Calculations on a (011)-oriented surface of barium dysprosium nickel oxide (BaDy₂NiO₅) (Immm) (terminated by a half-occupied layer of Ba, with O beneath) with r2SCAN+U yield an isotropic part of the surface stress tensor (positive for tension) of 1.6 N/m.

With r²SCAN, we obtain for the (11-24) surface of CaHgPb (P63/mmc) (ending in CaHgPb over CaHgPb) an isotropic part of the surface stress tensor (positive for tension) of 0.7 N/m.